Computed values

* TaMoIrRh (Pmmm): DFT-r2SCAN volume of the unit cell 60.58 Å³, number of formula units Z 1
* ZnGa (R-3m): DFT (LDA) unit cell volume (hexagonal axes, 6 atoms) 92.76 Å³
* CdN$_{6}$ (C2): SevenNet-l3i5+D3(BJ) (machine-learned potential) unit cell volume 384.4 Å³, number of formula units Z 4, volume per atom 13.73 Å³
* Zr4PdGa (P4/mcc): DFT-r2SCAN unit cell volume 243.7 Å³, number of formula units Z 2